V2WRu9 (R3m) | r2SCAN | cell volume per atom: 13.7 Å^3/atom
KYGe2O6 (C2/c) | r2SCAN with independent particles and HSE06's gap | reciprocal dispersive power: 51.8 | polarization-dependent absorption edge shift: 0.26 eV | IPA optical dielectric constant: 2.94 | theoretical maximum solar cell efficiency for a film 500 nm thick: 0.0 % | absorption coefficient at 589 nm: 0.00 per μm
FePd3 (P63/mmc) | r2SCAN | real part of the dielectric constant at a wavelength of 633 nm: -10 | Im(ε) at 633 nm: 34
ZnC4N2H4I2 (P21/m) | r2SCAN+rVV10 | average Bader charge of Zn: 0.97 e | average Bader charge of C: 0.56 e | average Bader charge of N: -1.34 e | average Bader charge of H: 0.13 e | average Bader charge of I: -0.53 e
TiSnO4 (Cmmm) | r2SCAN+rVV10 | crystallographic density Dx: 5.71 g/cm³ | ΔE vs. competing phases: 22 meV atom⁻¹ | cohesive energy (E_coh): 5.94 eV per atom
Cu2HgSnS4 (I-42m), +0.75% biaxial strain in the (001) plane | r2SCAN | lowest Γ-point phonon frequency excluding acoustic modes (imaginary reported as negative): 44.49 1/cm
Nb5Fe4P4 (I4/m) | r2SCAN | largest spin magnetic moment in an atom-centered sphere: 2.35 μB | E(best non-AM order) − E(best AM order): -219 meV per magnetic atom
Nb5Ge3B (P63/mcm) | r2SCAN | elastic shear modulus: 120 GPa | Young modulus: 299 GPa | Poisson ratio (ν): 0.25 | crystallographic density Dx: 8.33 g/cm³ | bulk modulus B: 199 GPa | AU: 0.01
CaMg2Ga2N4 (Cm) | r2SCANh, of the electrons alone, at long wavelengths | linear birefringence: 0.064 | refr. index: 2.266
cadmium germanium phosphide chalcopyrite | r2SCAN+rVV10 | crystallographic density Dx: 4.62 g/cm³ | ΔE vs. competing phases: -23 meV atom⁻¹ | cohesive energy (E_coh): 3.28 eV per atom; vs experiment: density 4.48 g/cm³ (chalcopyrite)
C14H16N2O8Zn (P-1) | r2SCAN+rVV10 | elastic shear modulus: 13.6 GPa | Young modulus: 35.4 GPa | Poisson ratio (ν): 0.30 | crystallographic density Dx: 1.92 g/cm³ | bulk modulus B: 17.8 GPa | AU: 8.1
Cd(XeF2)(BF4)2 (P21/c) | r2SCAN+rVV10 shifted to the HSE06 gap | refractive index in the long-wavelength limit: 1.51 | high-frequency relative permittivity: 2.27 | 589 nm refractive index: 1.52 | birefringence Δn at long wavelengths: 0.135 | Δn at 589 nm: 0.148 | reciprocal dispersive power: 51
Pt6Zn5Ge (Immm) | r2SCAN | real part of the dielectric constant at a wavelength of 633 nm: -6.5 | Im(ε) at 633 nm: 10
KTaP2O6(P2O7) (P212121), N_O, site 4a at 0.01 0.27 0.51 | r2SCAN with HSE06 band edges | free-to-bound emission linewidth at 300 K (electron capture in charge state 0): 0.87 eV
Sc2S (P63mc) | MS-B86bl | density of states within about 0.2 eV of the Fermi energy: 0.938 states/eV per atom
MgHgCd2S4 (I-42m), V_Hg | r2SCAN+rVV10 with HSE06 band edges (remark: further charges may be stable) | free-to-bound emission linewidth at 300 K (electron capture in charge state -1): 0.41 eV
MgCdTe2 (Cm), Cd_Te, site 2a at 0.81 0 0.93 | r2SCAN+rVV10 with HSE06 band edges (remark: further charges may be stable) | E(2+/0) - E_VBM: 1.22 eV | E_CBM - E(2+/0): 1.17 eV | E(0/−) - E_VBM: 2.13 eV | E_CBM - E(0/−): 0.26 eV
Ba2Sr3Al9 (R-3m) | r2SCAN | Vzz(Ba): 2.24 ×10²¹ V/m² | quadrupole asymmetry parameter for barium: 0.00 | Ba quadrupolar coupling magnitude: 12.8 MHz | highest pure quadrupole resonance frequency of barium: 6.40 MHz
CeYH2Br4 (P-6m2) | r2SCAN+rVV10 | ΔE_hull: 12 meV atom⁻¹ | cohesive energy (E_coh): 4.15 eV per atom | crystallographic density Dx: 4.90 g/cm³
BiInTe2 (R3m), F_Te, site 3a at 0 0 0.59, in the growth that favours it most | r2SCAN+rVV10 with HSE06 band edges (remark: The perfect crystal gains by a distortion that a defect or a carrier set off in another calculation, so it is probably unstable at 0 K, and these numbers are for the undistorted form) | formation energy for EF in the middle of the band gap: 0.65 eV
PS3F (Pc) | r2SCAN and r2SCAN+rVV10 | maximum polar-mode LO frequency ωLO: 879 1/cm
MgCu2-type ZrFe2 | MS2 | cell parameter a: 6.978 Å; vs experiment: a = 7.05 Å (C15)
Mg3Al14O24 (Cm), N_O, site 2a at 0.92 0 0.3, in the growth that favours it most | r2SCAN with HSE06 band edges | formation energy E_f of the defect with charge +1 for a Fermi level at the top of the valence band: 3.54 eV | formation energy E_f of the defect with charge 0 for a Fermi level at the top of the valence band: 2.69 eV | formation energy E_f of the defect with charge -1 for a Fermi level at the top of the valence band: 4.42 eV
C14H15BrO3 (P21) | r2SCAN+rVV10 | closest C–H contact distance: 1.08 Å | closest C–O contact distance: 1.21 Å | C–C nearest-neighbor distance: 1.39 Å | closest C–Br contact distance: 1.98 Å
Ni16CoSi7O32 (Cm) | r2SCAN+U | magnetic moment: 0.00 μB per atom
MnFeTi(PO4)3 (R3c) | r2SCAN+U | average on-site force constant of Mn: 106 N/m | average on-site force constant of Fe: 293 N/m | average on-site force constant of Ti: 392 N/m | average on-site force constant of P: 988 N/m | average on-site force constant of O: 349 N/m
Zn4SeS3 (I-42m), temperature: 300 | Boltzmann equation in r2SCAN | average κL at 300 K (BTE, r2SCAN): 22.57 W m-1 K-1 | 300 K lattice thermal conductivity (LTC) in the lowest-κ direction from r2SCAN Boltzmann transport calculations: 22.09 W m-1 K-1 | highest-to-lowest directional ratio of lattice thermal conductivity κl at 300 K obtained by solving the BTE with r2SCAN force constants: 1.07 | mean fractional phonon linewidth at T = 300 K from r²SCAN Boltzmann transport calculations: 1.51 % | fractional contribution of intermode tunnelling to κph at T = 300 K from the phonon Boltzmann equation in r2SCAN: 0.72 %
Cs2HfCl8 (C2/m) | r2SCAN+rVV10 | effective mass of conduction electrons along a direction inclined 15° to the reciprocal lattice vector a*: 0.56 m_e
IrPd3Ge2 (Ibam) | r2SCAN | average Bader charge of Ir: -0.59 e | average Bader charge of Pd: -0.15 e | average Bader charge of Ge: 0.53 e
SmBr3 (samarium(III) bromide) (Cmcm), (010) surface, terminated by Br over 2 Br, from the bulk band edges | r2SCAN+rVV10 (remark: 4f levels left out) | VBM depth below vacuum: 7.06 eV
P42/nmc HfO2(101) on P-3m1 La2O2S(0001) | r2SCAN+rVV10 | work of separation W_sep: 1.49 J/m² | shortest interatomic distance across the interface: 2.03 Å | interface dipole: 2.00 eV
wolframite indium tantalate (P2/c), at 300 K | r2SCAN | phonon thermal conductivity: 13 W m-1 K-1 | κ_lat without phonon-isotope scattering: 13 W m-1 K-1 | phonon thermal conductivity κph in grains of size 100 nm: 7.7 W m-1 K-1 | thermal diffusivity due to phonons: 4.9 mm²/s | isochoric volumetric heat capacity: 2.60 MJ/(m³ K) | heat-capacity-weighted anharmonic linewidth-to-frequency ratio in percent: 1.4